First-principles data

DFT (r2SCAN) predicts that LaPtIn3 [Fmm2] has a volume of the conventional unit cell of 497.4 Å³ and a number of formula units Z of 4.

DFT (r2SCAN) gives La1 O6 Tl3 [Ia-3, #206] a cell volume V (Z = 8) of 1266 Å³.

DFT (r2SCAN) predicts that Al2 Ge1 Ni2 Ta1 [I4/mmm, #139] has a unit cell volume of 319.5 Å³ and a number of atoms in the cell of 24.

hybrid DFT (HSE06) predicts that AlGa3Sb2Bi2 [Fmm2] has a unit cell volume of 976.0 Å³ and a number of atoms in the cell of 32.

DFT (PBEsol) predicts that Cd1 Mg3 O8 Zn4 [P3m1, #156] has a cell volume (16 atoms) of 197.5 Å³.

optB88-vdW predicts that Ru5 Ta1 [P-62m, #189] has a unit cell volume of 87.53 Å³, a number of formula units Z of 1 and a volume per atom of 14.59 Å³.

PBEsol+D3(BJ) gives PbZn3S2Se2 [Cmm2] (remark: doubtful: it relaxed to a cell whose proportions differ from the given one's by over 8%) a unit cell volume of 353.6 Å³, a number of formula units Z of 2 and a volume per atom of 22.10 Å³.

DFT (r2SCAN) predicts that Ba1 Fe4 O7 [P312, #149] has a cell volume V of 157.4 Å³, a number of formula units Z of 1 and a volume per atom of 13.12 Å³.

DFT (r2SCAN) predicts that PtLi2In [P4/mmm] has a conventional cell volume (Z = 1) of 63.60 Å³.

r2SCAN+rVV10 gives RhTeCl [P-3m1] a unit cell volume of 139.8 Å³ and a number of atoms in the cell of 6.

SevenNet-0 (machine-learned potential) gives NiPtSb2 [P-3m1] a conventional cell volume (Z = 1) of 79.15 Å³.

revTPSS predicts that Ca1 Pt2 Y1 [Cmcm, #63] has a volume of the unit cell (Z = 4) of 357.6 Å³.

r2SCAN+U gives MnF3 [Fm-3m] a unit cell volume of 456.0 Å³ and a number of atoms in the cell of 32.

DFT (r2SCAN) gives SrMgZn3 [P42/mmc] a unit-cell volume of 218.1 Å³ and a number of atoms in the cell of 10.

DFT (r2SCAN) predicts that Zr3NbC4 [Pm-3m] has a cell volume V (8 atoms) of 100.5 Å³.

hybrid DFT (HSE06) gives Al6 As6 Ga1 In3 Sb4 [C2, #5] a cell volume V of 1079 Å³, a number of formula units Z of 2 and a volume per atom of 26.98 Å³.